## Sn6Mg7La4 in C2/m
r2SCAN results
electrons per atom (filled shells, Sn 5p): 3.7
band centre from the Fermi level (filled shells, Sn 5p): -2.24 eV

## IrPdSr2O6 in C2/m, temperature: 300 K
r2SCAN results
lattice thermal conductivity: 6.5 W/(m K)
isotopically pure lattice thermal conductivity: 6.5 W/(m K)
lattice thermal conductivity in 100 nm grains: 4.1 W/(m K)
lattice thermal diffusivity: 2.6 mm²/s
isochoric heat capacity: 2.45 MJ/(m³ K)
heat capacity weighted anharmonic linewidth percent of frequency: 2.2